## PbBi (space group P4/mmm, no. 123)
PET-OMAD-S (machine-learned potential) results
unit-cell volume: 60.41 Å³
number of atoms in the cell: 2
volume per atom: 30.20 Å³

## RuRhAl2 (space group Fm-3m)
PET-MAD-S 1.6 (machine-learned potential) results
unit-cell volume: 212.3 Å³
number of atoms in the cell: 16